First-principles data

formula & symmetry & functional & result \\
\hline
Mg4AuGa3 & #123 & r²SCAN & imaginary part of the interband dielectric function at 0.5 eV 99; imaginary part of the interband dielectric function at 0.75 eV 43; imaginary part of the interband dielectric function at 1 eV 35; imaginary part of the interband dielectric function at 1.25 eV 20; imaginary part of the interband dielectric function at 1.5 eV 11; imaginary part of the interband dielectric function at 2 eV 4.5 \\
Zr3Rh2IrZn3 & #189 & r²SCAN & imaginary part of the interband dielectric function at 0.5 eV 111; imaginary part of the interband dielectric function at 0.75 eV 49; imaginary part of the interband dielectric function at 1 eV 39; imaginary part of the interband dielectric function at 1.25 eV 22; imaginary part of the interband dielectric function at 1.5 eV 27; imaginary part of the interband dielectric function at 2 eV 16 \\
Ca2Pd3Sn2 & R3m & r²SCAN & imaginary part of the interband dielectric function at 0.5 eV 82; imaginary part of the interband dielectric function at 0.75 eV 37; imaginary part of the interband dielectric function at 1 eV 23; imaginary part of the interband dielectric function at 1.25 eV 13; imaginary part of the interband dielectric function at 1.5 eV 7.9; imaginary part of the interband dielectric function at 2 eV 8.9 \\
Sc6Pt2Ga & #71 & r²SCAN & imaginary part of the interband dielectric function at 0.5 eV 65; imaginary part of the interband dielectric function at 0.75 eV 41; imaginary part of the interband dielectric function at 1 eV 37; imaginary part of the interband dielectric function at 1.25 eV 33; imaginary part of the interband dielectric function at 1.5 eV 27; imaginary part of the interband dielectric function at 2 eV 18 \\
WMo2 & #2 & r²SCAN & imaginary part of the interband dielectric function at 3 eV 24; imaginary part of the interband dielectric function at 5 eV 26 \\
Ba4Pt2I & R-3m & r2SCAN+rVV10 & imaginary part of the interband dielectric function at 0.5 eV 13; imaginary part of the interband dielectric function at 0.75 eV 16; imaginary part of the interband dielectric function at 1 eV 14; imaginary part of the interband dielectric function at 1.25 eV 17; imaginary part of the interband dielectric function at 1.5 eV 11; imaginary part of the interband dielectric function at 2 eV 3.2 \\
Ni3In & #139 & r²SCAN & imaginary part of the interband dielectric function at 3 eV 7.9; imaginary part of the interband dielectric function at 5 eV 9.4 \\
CaPdCuGa & #160 & r²SCAN & imaginary part of the interband dielectric function at 3 eV 5.1; imaginary part of the interband dielectric function at 5 eV 5.4 \\